{"compound": "Y3MgRhIr2In2", "space_group": "Amm2", "method": "DFT (r2SCAN)", "450 nm reflectance [%]": 53, "550 nm reflectance [%]": 52, "633 nm reflectance [%]": 51, "650 nm reflectance [%]": 53}
{"compound": "Sm3InS6", "space_group": "Pnnm, #58", "method": "DFT (r2SCAN)", "C11 [GPa]": 127, "C12 [GPa]": 64.6, "C13 [GPa]": 51.4, "C22 [GPa]": 140, "C23 [GPa]": 51.0, "C33 [GPa]": 152}
{"compound": "Y4GePS2", "space_group": "P2/m, #10", "method": "DFT (r2SCAN)", "C11 [GPa]": 154, "C12 [GPa]": 42.2, "C13 [GPa]": 52.1, "C22 [GPa]": 159, "C23 [GPa]": 54.9, "C33 [GPa]": 147}
{"compound": "wurtzite cadmium(II) telluride", "method": "PET-OMat-S+D3(BJ) (machine-learned potential)", "bulk modulus [GPa]": 41, "experiment": "CdTe (cubic, F-43m): bulk modulus 42.4 GPa (298 K)"}
{"compound": "zircon-type scandium orthovanadate", "system": "-2.4% strain applied along the [001] axis", "method": "DFT (PBEsol)", "photon energy at which the absorption coefficient reaches 10 μm⁻¹ [eV]": 3.590, "reflectance R at λ = 589 nm [%]": 19.25, "n(589 nm)": 2.563, "589 nm extinction coefficient": 0.000, "n(193 nm)": 2.622, "193 nm extinction coefficient": 1.720}
{"compound": "Rb2Bi2NpS6", "space_group": "C2/m, #12", "method": "r2SCAN+rVV10", "hole mass along the b-axis [m0]": 0.89, "hole effective mass along [100] [m0]": 1.6, "out-of-plane hole effective mass (⊥ ab) [m0]": 22}
{"compound": "La3Ir2Ge4", "space_group": "C2/m", "method": "DFT (r2SCAN)", "closest Ir–Ge contact distance [Å]": 2.46, "closest La–Ge contact distance [Å]": 3.08}
{"compound": "Ca2NiCu3", "space_group": "P63/mmc, #194", "method": "DFT (r2SCAN)", "g(E_F) [per eV per atom]": 0.52}